Within DFT (PBEsol), tetragonal MnLi2SiTe4 (No. 121) (remark: another spin order may be lower) is found to have a magnetic moment per formula unit of 5.00 μB.